Computed values

formula, space group, functional, result
CrTa18Nb4VS16, Pm, r2SCAN+rVV10, cell volume V (40 atoms) 715.2 Å³; volume per atom 17.88 Å³
KYCdN₂, #115, PBEsol, cell volume V 109.1 Å³; number of atoms in the cell 5